Computed values

Ge₄SSeTe₂ (Cmmm) | revTPSS | conventional cell volume 378.8 Å³ | number of atoms in the cell 16
Cs₂AgF₄ (I4/mmm) | r2SCAN | cell volume (Z = 2) 289.3 Å³
YNi2B2C (I4/mmm) | PET-OMat-S (machine-learned potential) | unit cell volume 130.3 Å³ | number of formula units Z 2
CaLaPrZn (I4/mmm) | PBEsol (remark: doubtful) | volume of the unit cell 493.2 Å³ | number of atoms in the cell 16 | volume per atom 30.82 Å³